Simulation summary

SnAl4Se7 (Pc, monoclinic), F(Se), Wyck. 2a, frac. coords. 0.37 0.42 0.69 | r2SCAN+rVV10 with HSE06 band edges (remark: further charges may be stable) | (+1/−1) defect level above the top of the valence band 2.28 eV | (+1/−1) defect level below the bottom of the conduction band 0.93 eV
In4Sb3As (P-43m) | r2SCAN+rVV10 | bulk modulus divided by modulus of rigidity 2.08 | compressional wave velocity 3.75 km s⁻¹ | transverse speed of sound 2.03 km s⁻¹ | mean sound velocity vm 2.27 km s⁻¹ | Debye characteristic temperature 210 K | theoretical minimum κL 0.42 W/(m·K)
InAu3 (I4/mmm, tetragonal) | DFT (r2SCAN) | bulk modulus B0 128 GPa
In2Cu5Ca (Immm, orthorhombic) | DFT (r2SCAN) | N_3d(EF) of Ca in states/(eV·Ca atom) 0.36 | N_3d(EF) of Cu in states/(eV·Cu atom) 0.083 | N_5s(EF) of In in states/(eV·In atom) 0.084 | N_5p(EF) of In in states/(eV·In atom) 0.50
NiFeTa4 (I422, tetragonal) | DFT (r2SCAN) | DOS at the Fermi level (SOC included) 0.84 per eV per atom | cohesive energy Ec including the spin-orbit interaction 6.67 eV/atom
GaAl3P4 (P-43m), electrons | HSE06 with spin–orbit coupling | thermoelectric power at 900 K and a carrier density of 1e+18 cm⁻³ -640 μV/K | thermoelectric power at 900 K and a carrier density of 1e+19 cm⁻³ -442 μV/K | thermoelectric power at 900 K and a carrier density of 1e+20 cm⁻³ -250 μV/K | thermoelectric power at 900 K and a carrier density of 1e+21 cm⁻³ -101 μV/K
ordered AgGa0.25Al0.75 (C2/m, monoclinic) | DFT (r2SCAN) | single-crystal elastic constant C44 3.6 GPa | single-crystal elastic constant C55 24.7 GPa | single-crystal elastic constant C66 29.5 GPa | single-crystal elastic constant C15 13.6 GPa | single-crystal elastic constant C25 -16.9 GPa | single-crystal elastic constant C35 9.0 GPa
RhAg6F8 (R-3m, rhombohedral) | DFT (r2SCAN) | mean Ag Bader volume 17.8 Å^3 | mean Rh Bader volume 11.5 Å^3 | mean F Bader volume 11.8 Å^3
CoIr2 (I4/mmm) | DFT (r2SCAN) | ε1 at 633 nm -23 | ε″(633 nm) 37
VSi6C6HS2 (P3m1, trigonal) | PBEsol+DMFT at 600 K with a fixed double counting | magnetic-ion PDOS normalized to the total DOS at the poorer DMFT gap edge (0 when the gap is absent or determined by a wide band) 0.00 %
MgNiRuSi (F-43m) | DFT (r2SCAN) | D(EF) 0.41 per eV per atom
CrPdO4 (Cmmm, orthorhombic) | DFT (r2SCAN) | bulk modulus B0 249 GPa
a-O-Ge (33.3 at.% Ge, balance O), V(O) | hybrid DFT (HSE06) (remark: this method failed its lab check; a learned potential made the glass; often metastable) | site-to-site standard deviation of the ε(0/-1) transition level relative to the valence band maximum 0.54 eV
ordered Ga0.5Al0.5N (Pmmn, orthorhombic), strained +1.5% in shear between [010] and [001] | DFT-PBEsol (remark: without LO-TO splitting) | ω_max(Γ) 675 1/cm
Au6ScSi2 (P4/mmm, tetragonal) | DFT (r2SCAN) | 400–700 nm absorption cross section per volume of a sphere in water in the small-particle limit 17 μm²/μm³ | 700–1350 nm absorption cross section per volume of a sphere in water in the small-particle limit 5.0 μm²/μm³
KNa2Ag3P2 (R-3m) | DFT (r2SCAN) | magnitude of e²qQ/h at the Na site 0.488 MHz | highest NQR transition frequency for Na 0.244 MHz | zz component of the Ag electric-field-gradient tensor in its principal axis system -19.5 ×10²¹ V/m² | EFG asymmetry parameter η at the Ag site 0.07 | zz component of the P electric-field-gradient tensor in its principal axis system 0.42 ×10²¹ V/m² | EFG asymmetry parameter η at the P site 0.00
IrBi2Se4Cl (C2/m, monoclinic) | r2SCAN+rVV10 | Bi 6s orbital occupancy per atom 1.9 | occupied Bi 6s band center relative to the valence band maximum -10.37 eV | Bi 6p orbital occupancy per atom 2.3 | Ir 5d orbital occupancy per atom 7.7 | occupied Ir 5d band center relative to the valence band maximum -2.38 eV | Se 4p orbital occupancy per atom 4.4
LaAgMo2O8 (I-4), +3% biaxial strain in the (001) plane, other dimensions held | DFT (r2SCAN) | min. optical phonon freq. at Γ (imag. as negative) 55.31 1/cm | one-third of the trace of the high-frequency dielectric tensor 4.204 | long-wavelength refractive index n∞ averaged over polarisation directions 2.050 | Δn (ne − no) -0.022
BiZn4Pd15 (P4/mmm, tetragonal) | DFT (r2SCAN) | 400–700 nm absorption cross section per volume of a sphere in water in the small-particle limit 15 μm²/μm³ | 700–1350 nm absorption cross section per volume of a sphere in water in the small-particle limit 4.6 μm²/μm³
Li2SbAsO4F4 (P-1, triclinic) | G0W0@r2SCAN (with r2SCAN's spin-orbit coupling added) | theoretical smallest direct gap from G0W0 with spin-orbit coupling 5.59 eV | theoretical ΔEg (direct minus fundamental, SOC-corrected G0W0) 0.04 eV
Sc2Ba3O5F2 (I4/mmm, tetragonal) | HSE06, of the electrons alone, at long wavelengths | refractive index 1.850 | linear birefringence 0.078
Ni4ZrSi2 (P42/mnm, tetragonal) | DFT (r2SCAN) | CIELAB lightness L* 78 | CIE 1976 a* coordinate 4 | CIELAB b* (+ yellow, − blue) 8 | C*ab 8
BiYOS2 (P4/nmm, tetragonal), T/K = 300 | r2SCAN+rVV10 | median mean free path of heat carriers 11 nm | median group speed of heat-conducting phonon modes 2.6 km s⁻¹ | τ_median of heat-conducting phonons 4.4 ps
CrAg6SiO8 (I41/amd, tetragonal), holes | r2SCAN with spin–orbit coupling (remark: The undoped crystal's own electrons and holes change the coefficient by 10 μV/K or more up to 10²⁰ per cm³ at 300 K, up to 10²⁰ at 600 K and up to 10²¹ at 900 K, and the second set's often at heavier doping and lower temperature too. Those values, of which some even have their sign reversed, hang on the gap, and on giving electrons and holes the same relaxation time. r2SCAN can close a real gap. HSE06 gives these bands a gap of 0.68 eV) | thermoelectric power at 900 K and a carrier density of 1e+18 cm⁻³ -64 μV/K | thermoelectric power at 900 K and a carrier density of 1e+19 cm⁻³ -63 μV/K | thermoelectric power at 900 K and a carrier density of 1e+20 cm⁻³ -43 μV/K | thermoelectric power at 900 K and a carrier density of 1e+21 cm⁻³ 47 μV/K